When monoclinic Ca4Mg2Sb3As in Cm, no. 8 is calculated with PBEsol, the volume of the conventional unit cell is 565.0 Å³ and the number of atoms in the cell is 20.
When ZnWO4 in I-4 is calculated with rev-vdW-DF2, the volume of the unit cell is 291.4 Å³ and the number of formula units Z is 2.
When rhombohedral La2Am in R-3m, no. 166 is calculated with r²SCAN, the unit cell volume (hexagonal axes) is 665.3 Å³ and the number of atoms in the cell is 18.
When trigonal sodium alanate in P3_121, no. 152 is calculated with PBE, the cell volume (Z = 3) is 327.8 Å³.
When Ni6Au3Zn2Cu in C2/m is calculated with PBEsol, the volume of the conventional unit cell (24 atoms) is 300.7 Å³.
When hexagonal W3MoSe8 in P-6m2, no. 187 is calculated with rev-vdW-DF2, the cell volume is 247.5 Å³, the number of formula units Z is 1 and the volume per atom is 20.62 Å³.
We ran r²SCAN on cubic Cs2NaIrCl6 in Fm-3m, no. 225 and found that its unit cell volume is 1094 Å³ and its number of atoms in the cell is 40.
When monoclinic Tl3PaU2Te6 in C2/m, no. 12 is calculated with r²SCAN+rVV10, the cell volume is 833.8 Å³ and the number of atoms in the cell is 24.
When rhombohedral AgLiBi2O6 in R3, no. 146 is calculated with MACE-MPA-0 (machine-learned potential), the volume of the conventional unit cell (hexagonal axes) is 407.0 Å³, the number of atoms in the cell is 30 and the volume per atom is 13.57 Å³.
We ran r²SCAN on LaRuSi2 in P21/m and found that its cell volume V is 153.1 Å³ and its number of atoms in the cell is 8.
We ran rev-vdW-DF2 on Ge2Sc2Te5 in R3m and found that its unit cell volume (hexagonal axes, 27 atoms) is 777.9 Å³ and its volume per atom is 28.81 Å³.
We ran r²SCAN on trigonal Na2Al2O(BO3)2 in P-31c, no. 163 and found that its conventional cell volume (26 atoms) is 306.5 Å³ and its volume per atom is 11.79 Å³.
When orthorhombic Sc11Co4In9 in Cmmm, no. 65 is calculated with r²SCAN, the unit cell volume (Z = 2) is 960.5 Å³ and the volume per atom is 20.01 Å³.
When SrCaAs4O8 in Cm is calculated with MACE-MPA-0+D3(BJ) (machine-learned potential), the unit cell volume is 461.2 Å³ and the number of atoms in the cell is 28.
When tetragonal HfTa4W5 in P4/mmm, no. 123 is calculated with PBEsol, the cell volume (10 atoms) is 167.8 Å³ and the volume per atom is 16.78 Å³.
We ran r²SCAN on orthorhombic Pr2Cu2Sn3 in Cmcm, no. 63 and found that its cell volume is 659.7 Å³ and its number of atoms in the cell is 28.
We ran r²SCAN on monoclinic In4Ga2P3As3 in Cm, no. 8 and found that its volume of the conventional unit cell is 602.5 Å³ and its number of formula units Z is 2.
We ran PBEsol on monoclinic CaAgZn in C2/m, no. 12 and found that its volume of the unit cell (12 atoms) is 253.9 Å³.
We ran LDA on CdZnPBr in R3m and found that its conventional cell volume (hexagonal axes, Z = 3) is 241.8 Å³ and its volume per atom is 20.15 Å³.
We ran MACE-MPA-0 (machine-learned potential) on rhombohedral KSbO2 in R-3m, no. 166 and found that its unit cell volume (hexagonal axes) is 207.8 Å³, its number of formula units Z is 3 and its volume per atom is 17.32 Å³.
We ran r²SCAN+rVV10 on O3-type sodium cobalt oxide and found that its unit-cell volume (hexagonal axes) is 110.0 Å³ and its number of formula units Z is 3.
We ran PBEsol on rhombohedral MnZn4Sn in R3m, no. 160 and found that its cell volume (hexagonal axes, Z = 3) is 282.8 Å³ and its volume per atom is 15.71 Å³.
When trigonal ScGaAl2N4 in P3m1, no. 156 is calculated with PET-MAD-S 1.6 (machine-learned potential), the unit cell volume is 92.97 Å³ and the number of formula units Z is 1.
When antifluorite sodium telluride is calculated with r²SCAN, the conventional cell volume (12 atoms) is 386.4 Å³.
We ran r²SCAN on monoclinic YAM and found that its cell volume is 814.8 Å³ and its number of formula units Z is 4.
We ran r²SCAN+SOC on ScCu2Ga3 in P6/mmm and found that its unit cell volume is 91.82 Å³ and its number of formula units Z is 1.
When monoclinic W6C5 in C2/m, no. 12 is calculated with WC, the unit cell volume is 240.1 Å³ and the number of formula units Z is 2.
When InBAsSb in Pm is calculated with SevenNet-0 (machine-learned potential), the volume of the conventional unit cell (Z = 2) is 183.2 Å³.
When monoclinic Na2CdSiSeS3 in Cm, no. 8 is calculated with PET-OMat-S (machine-learned potential), the cell volume (Z = 2) is 359.1 Å³ and the volume per atom is 22.45 Å³.
When tetragonal AgLi2N in P4/mmm, no. 123 is calculated with PBEsol, the volume of the conventional unit cell is 62.47 Å³ and the number of formula units Z is 1.
When ZrTe2 in R-3m is calculated with BEEF-vdW, the unit cell volume (hexagonal axes) is 302.5 Å³ and the number of formula units Z is 3.
When SrSiS3 in Pm-3m is calculated with mBEEF, the cell volume (Z = 1) is 100.6 Å³ and the volume per atom is 20.12 Å³.